Computed values

| Formula | Symmetry | Method | Real part of the dielectric constant at a wavelength of 633 nm | Imaginary part of the relative permittivity at 633 nm |
|---|---|---|---|---|
| VMnGa2 | P4/mmm | r2SCAN | 4.0 | 16 |
| CaNi | P6_3/mmc | r2SCAN+rVV10 | -0.89 | 10 |
| CaYRhPt | F-43m | r2SCAN | -7.0 | 8.9 |
| Zr3Pd | Pm-3n | r2SCAN | -11 | 27 |
| BaIr3Ge2 | P6/mmm | r2SCAN | -1.3 | 15 |
| Y2Cu3Zn4 | Fmmm | r2SCAN | -14 | 23 |
| SrMgRh | P-62m | r2SCAN | -4.3 | 14 |
| Sr2PtAuIn4 | Amm2 | r2SCAN | 0.15 | 17 |
| Y6PdSe3S2 | C2/m | r2SCAN | -4.3 | 6.0 |
| Ge4Te2SeS | Fmm2 | r2SCAN+rVV10 | 1.4 | 43 |
| Cu8ZnGe2 | Immm | r2SCAN | -14 | 7.9 |
| Y4S3 | C2/m | r2SCAN | -8.1 | 14 |
| Cu6Al5 | Cmmm | r2SCAN | -0.99 | 35 |
| TaFeCoNi | Pmmm | r2SCAN | 16 | 38 |
| Ag8Al3 | C2/m | r2SCAN | -13 | 12 |
| TaFe4Al | F-43m | r2SCAN | -0.63 | 23 |